monoclinic Zn4Cd3SSe6 (Cm, no. 8) was studied in DFT-r2SCAN, where its unit-cell volume equals 691.3 Å³ and its number of atoms in the cell equals 28.